{"compound": "glassy Sn₀.₆₄Ga₀.₂Si₀.₁₆O₁.₉", "method": "r2SCAN+rVV10", "remark": "a learned potential made the glass", "dens. [g cm⁻³]": 5.61}
{"compound": "InSbTe3", "space_group": "Pnma", "method": "r2SCAN+rVV10", "mass per unit volume [g cm⁻³]": 5.90, "energy relative to the most stable decomposition products [meV per atom]": 36, "cohesive energy [eV/atom]": 2.83}
{"compound": "Mg₃Zn₁₆AlO(OH)₂₀F₁₉", "space_group": "P1", "method": "r²SCAN", "mass per unit volume [g cm⁻³]": 4.38, "energy relative to the most stable decomposition products [meV per atom]": 19, "cohesive energy [eV/atom]": 3.90}
{"compound": "glassy HfTiOx (Hf:Ti = 94:6)", "method": "r2SCAN+rVV10", "remark": "a learned potential made the glass", "dens. [g cm⁻³]": 9.08}
{"compound": "ThIr₂Ge₂", "space_group": "P4/nmm", "method": "r²SCAN", "mass per unit volume [g cm⁻³]": 13.78, "energy relative to the most stable decomposition products [meV per atom]": -79, "cohesive energy [eV/atom]": 6.48, "electronic density of states at the Fermi level N(E_F) [per eV per atom]": 0.55}
{"compound": "TbPtIn", "space_group": "P-62m", "method": "r²SCAN", "mass per unit volume [g cm⁻³]": 11.96, "energy relative to the most stable decomposition products [meV per atom]": -69, "electronic density of states at the Fermi level N(E_F) [per eV per atom]": 0.82}
{"compound": "AlCrNbO₆", "space_group": "P4₂nm", "method": "r2SCAN+U", "mass per unit volume [g cm⁻³]": 4.94}
{"compound": "ZnInGaSn", "space_group": "F4̄3m", "method": "r²SCAN", "remark": "elastically unstable", "mass per unit volume [g cm⁻³]": 6.98}